Computed values

When rhombohedral Co₃Ti₄ (R3̄) is calculated with r2SCAN, the log-log slope of magnetic moment versus volume is 2.22 and the inverse volume compressibility is 137 GPa.

When Heusler SnFeCo₂ (Fm3̄m) is calculated with r2SCAN, the log-log slope of magnetic moment versus volume is 0.26 and the inverse volume compressibility is 180 GPa.